According to HSE06 hybrid DFT, B₂BaHfO₆ (space group R-3, no. 148) (+2% [11-20] uniaxial strain, lateral dimensions fixed) has a computed lowest direct band-gap energy E_dir of 6.511 eV, an elastic strain energy of 3.865 meV per atom and a uniaxial stress (tension positive) of 4.668 GPa.